Calculated properties

crystal & symmetry & theory & B/G & longitudinal speed of sound [km s⁻¹] & transverse sound velocity [km s⁻¹] & Debye sound velocity v_D [km s⁻¹] & Θ_D [K] & minimum lattice thermal conductivity [W m-1 K-1] \\
\hline
AgGa3As2Se2 & P-4m2, #115 & r2SCAN meta-GGA & 2.25 & 4.32 & 2.28 & 2.55 & 264 & 0.60 \\